Computed values

CH2O2F2·HF (P-1, no. 2)
functional: BSE on r2SCAN
C K-edge linear dichroism: 30.50 Mb
energy of the first C K-edge peak below the conduction band minimum (BSE): 5.1 eV